Formula & Space group & Method & k$_{film}$(365 nm) & Film refractive index at 365 nm \\
\hline
LaMnSi & P4/nmm & r2SCAN, with independent particles & 2.20 & 2.35 \\
Ti$_{4}$MnRu$_{3}$ & P4/mmm, No. 123 & r2SCAN, with independent particles & 3.55 & 3.60 \\